{"compound": "K2TlInBr6", "space_group": "R3, no. 146", "method": "r²SCAN+rVV10", "splitting of the top two valence bands [eV]": 0.70}
{"compound": "Cu2ZnSnS4", "space_group": "I-4", "system": "Li on Zn's site, in the growth that favours it most", "method": "r²SCAN with HSE06 band edges", "defect formation energy at the valence band maximum (q = 0) [eV]": 0.86, "defect formation energy at the valence band maximum (q = -1) [eV]": 0.92}
{"compound": "monoclinic AlNbO4", "system": "positive charge carriers (holes)", "method": "r²SCAN+SOC", "peak relaxation-time-normalized power factor at 300 K [×10¹⁰ W/(m K² s)]": 15, "peak relaxation-time-normalized power factor at 600 K [×10¹⁰ W/(m K² s)]": 25, "peak relaxation-time-normalized power factor at 900 K [×10¹⁰ W/(m K² s)]": 29}
{"compound": "CsNaSeF6", "space_group": "P312, no. 149", "system": "+2% biaxial strain in (0001), no Poisson relaxation", "method": "PBEsol", "lowest ω_opt(Γ) (< 0 if imaginary) [1/cm]": 48.25, "average ε_∞": 2.102, "directionally averaged long-wavelength refractive index": 1.450, "signed birefringence (n_ε − n_ω)": -0.008}
{"compound": "Ge2TeS2", "space_group": "Cc", "method": "r²SCAN+rVV10", "number of 4s electrons per germanium atom in filled states": 1.5, "occupied Ge 4s band center relative to the valence band maximum [eV]": -7.93, "number of 4p electrons per germanium atom in filled states": 2.1, "number of 5s electrons per tellurium atom in filled states": 1.8, "occupied Te 5s band center relative to the valence band maximum [eV]": -10.59, "number of 5p electrons per tellurium atom in filled states": 4.1}
{"compound": "amorphous Fe0.72Co0.14B0.14 alloy", "method": "r²SCAN", "remark": "a learned potential made the glass", "mass per unit volume [g/cm3]": 7.58}
{"compound": "cubic HfO2 (110)/SnS (100) interface", "method": "r²SCAN+rVV10", "work of separation W_sep [J/m^2]": 0.71, "shortest nearest-neighbour distance across the interface [Å]": 2.32, "interfacial dipole energy [eV]": -0.40}
{"compound": "SrEuPt2Ge6", "space_group": "Amm2, no. 38", "method": "PBEsol", "K_0 [GPa]": 94}
{"compound": "KCrF6", "space_group": "R-3, no. 148", "method": "derived from the RPA on the spins' coupling (on r²SCAN+U's orbitals)", "remark": "too small to rank the orders", "RPA stabilization energy of the lowest antiferro- or ferrimagnetic order over FM [meV per magnetic atom]": 1}
{"compound": "LuC3O6H3", "space_group": "R3m, no. 160", "method": "r²SCAN", "lowest ω_opt(Γ) (< 0 if imaginary) [1/cm]": 137.9, "average ε_∞": 3.013, "directionally averaged long-wavelength refractive index": 1.736, "signed birefringence (n_ε − n_ω)": -0.013}
{"compound": "Cu5O2(PO4)2", "space_group": "P-1", "method": "HSE06", "electronic dielectric constant": 3.49, "refractive index n": 1.87, "Δn": 0.188, "sub-gap reflectivity R": 0.092, "electronic polarizability α_e [Å³ per formula unit]": 21.0}
{"compound": "Pd6GaGe", "space_group": "P4/mmm, no. 123", "method": "r²SCAN", "⟨ε_2^inter⟩ (800–2500 nm)": 35}